Calculated properties

- YNiZn (Pnma): DFT-r2SCAN reflectance (450 nm) 62 %, reflectance (550 nm) 56 %, reflectance (633 nm) 58 %, reflectance (650 nm) 58 %
- ScAuSi (P-62m): DFT-r2SCAN reflectance (450 nm) 46 %, reflectance (550 nm) 49 %, reflectance (633 nm) 48 %, reflectance (650 nm) 48 %
- Fe2Co3 (I4/mmm): DFT-r2SCAN reflectance (450 nm) 50 %, reflectance (550 nm) 48 %, reflectance (633 nm) 52 %, reflectance (650 nm) 53 %
- ordered Zr0.2Ti0.8Rh (P4/mmm): DFT-r2SCAN reflectance (450 nm) 47 %, reflectance (550 nm) 43 %, reflectance (633 nm) 49 %, reflectance (650 nm) 51 %
- TiOsSi (Ima2): DFT-r2SCAN reflectance (450 nm) 55 %, reflectance (550 nm) 54 %, reflectance (633 nm) 54 %, reflectance (650 nm) 53 %
- Mg2RhSi2 (P4/mbm): DFT-r2SCAN reflectance (450 nm) 47 %, reflectance (550 nm) 46 %, reflectance (633 nm) 48 %, reflectance (650 nm) 49 %
- Pt6Cu5Sn (Immm): DFT-r2SCAN reflectance (450 nm) 57 %, reflectance (550 nm) 56 %, reflectance (633 nm) 57 %, reflectance (650 nm) 57 %
- Hf2Rh3Ga (P-3m1): DFT-r2SCAN reflectance (450 nm) 41 %, reflectance (550 nm) 36 %, reflectance (633 nm) 37 %, reflectance (650 nm) 38 %
- Ba2Pd5Ge4 (Fmmm): DFT-r2SCAN reflectance (450 nm) 39 %, reflectance (550 nm) 45 %, reflectance (633 nm) 43 %, reflectance (650 nm) 44 %
- RuPt6Zn (P4/mmm): DFT-r2SCAN reflectance (450 nm) 67 %, reflectance (550 nm) 70 %, reflectance (633 nm) 70 %, reflectance (650 nm) 70 %
- La4NiAg3 (P4/mmm): DFT-r2SCAN reflectance (450 nm) 44 %, reflectance (550 nm) 53 %, reflectance (633 nm) 51 %, reflectance (650 nm) 52 %
- HfZrCS (P-3m1): DFT-r2SCAN reflectance (450 nm) 40 %, reflectance (550 nm) 45 %, reflectance (633 nm) 50 %, reflectance (650 nm) 53 %
- Ba2PdIn7 (P-4m2): DFT-r2SCAN reflectance (450 nm) 60 %, reflectance (550 nm) 59 %, reflectance (633 nm) 60 %, reflectance (650 nm) 61 %
- Pd6CuZn5 (Cmmm): DFT-r2SCAN reflectance (450 nm) 52 %, reflectance (550 nm) 56 %, reflectance (633 nm) 60 %, reflectance (650 nm) 61 %
- Ir2Zn11 (I-43m): DFT-r2SCAN reflectance (450 nm) 55 %, reflectance (550 nm) 52 %, reflectance (633 nm) 56 %, reflectance (650 nm) 56 %
- D03 TaW3: DFT-r2SCAN reflectance (450 nm) 52 %, reflectance (550 nm) 51 %, reflectance (633 nm) 59 %, reflectance (650 nm) 61 %